First-principles data

SnMnK$_{2}$I$_{6}$ [R-3] | r2SCAN+U+rVV10 | volume of the unit cell (hexagonal axes, Z = 3) 1210 Å³
B$_{2}$F$_{4}$ [P2$_{1}$/c] | rev-vdW-DF2 | cell volume V 163.7 Å³ | number of formula units Z 2
Sn$_{2}$AlLiO$_{6}$ [R3] | PBEsol | unit-cell volume (hexagonal axes, 30 atoms) 318.2 Å³ | volume per atom 10.61 Å³
SnHf$_{2}$S$_{3}$Te$_{3}$ [P3m1] | r2SCAN+rVV10 | unit-cell volume (Z = 1) 240.9 Å³
NiCsS$_{2}$ [R-3m] | PBEsol | cell volume V (hexagonal axes, Z = 3) 249.2 Å³
Ag$_{6}$MgSr$_{12}$ [Im-3] | r2SCAN | cell volume (38 atoms) 1478 Å³ | volume per atom 38.90 Å³
ZrHfN [Pmn2$_{1}$] | r2SCAN | unit cell volume (6 atoms) 94.32 Å³
AlGaAsSb [Pmm2] | PBE | unit cell volume 107.2 Å³ | number of formula units Z 1
W$_{2}$TaN$_{3}$ [I4/mmm] | PBEsol | unit-cell volume (12 atoms) 126.2 Å³ | volume per atom 10.52 Å³
Pt7Au [Fm-3m] | AM05 | unit cell volume (Z = 4) 483.8 Å³
Li$_{2}$SbNbO$_{6}$ [Amm2] | MACE-MPA-0 (machine-learned potential) | conventional cell volume 297.2 Å³ | number of atoms in the cell 20
O3-CoNaO$_{2}$ [R-3m] | PBEsol | volume of the unit cell (hexagonal axes, Z = 3) 111.8 Å³
PbTe [P6$_{3}$/mmc] | r2SCAN | volume of the conventional unit cell 172.4 Å³ | number of atoms in the cell 4
CoB$_{2}$ [Pmmn] | r2SCAN | unit cell volume (6 atoms) 46.25 Å³
RhIr [Pmmn] | AM05 | unit cell volume (4 atoms) 54.62 Å³
MnPt4 [I4/m] | r2SCAN | unit-cell volume 151.2 Å³ | number of atoms in the cell 10 | volume per atom 15.12 Å³
Sn$_{2}$NbTaZrHf [C2] | r2SCAN | unit cell volume (12 atoms) 252.3 Å³ | volume per atom 21.02 Å³
KSbSe$_{2}$ [P-1] | vdW-DF3-opt2 | unit cell volume 480.8 Å³ | number of formula units Z 4
Pt2ZnAu [C2/c] | HSE06 | conventional cell volume 247.5 Å³ | number of formula units Z 4
HfGeO$_{4}$ [Cmmm] | PBE | volume of the unit cell 135.9 Å³ | number of atoms in the cell 12 | volume per atom 11.33 Å³
NiLi$_{3}$Na$_{2}$F$_{8}$ [C2/m] | PBE+U | unit-cell volume 341.3 Å³ | number of atoms in the cell 28
TiMo5 [P4/mmm] | r2SCAN | volume of the conventional unit cell 93.94 Å³ | number of atoms in the cell 6
Rh$_{4}$Sc$_{3}$Si$_{4}$ [Immm] | r2SCAN | cell volume 341.7 Å³ | number of atoms in the cell 22 | volume per atom 15.53 Å³
KScSe2 [R-3m] | PBEsol | unit cell volume (hexagonal axes) 303.2 Å³ | number of formula units Z 3
Co$_{2}$As$_{2}$O$_{5}$ [P-1] | r2SCAN+U | cell volume 484.9 Å³ | number of atoms in the cell 36 | volume per atom 13.47 Å³
SnAg$_{2}$MgTe$_{4}$ [I-42m] | PBEsol | cell volume 523.1 Å³ | number of atoms in the cell 16
Li3AgAu2Ga6O12 [P-31m] | r2SCAN | unit cell volume 249.1 Å³ | number of atoms in the cell 24 | volume per atom 10.38 Å³
AlIrMn$_{2}$ [Pmmn] | r2SCAN | volume of the unit cell 111.6 Å³ | number of formula units Z 2 | volume per atom 13.95 Å³
Ga$_{4}$Tl$_{4}$SSe$_{7}$ [Pm] | rev-vdW-DF2 | unit cell volume (16 atoms) 439.5 Å³
Al2NP [R3m] | SevenNet-l3i5 (machine-learned potential) | unit cell volume (hexagonal axes) 177.3 Å³ | number of formula units Z 3
PbGe [F-43m] | PET-OMAD-S (machine-learned potential) | conventional cell volume (Z = 4) 252.8 Å³
Zn$_{4}$AuCuNi$_{2}$ [R-3m] | r2SCAN | unit cell volume (hexagonal axes) 307.4 Å³ | number of atoms in the cell 24 | volume per atom 12.81 Å³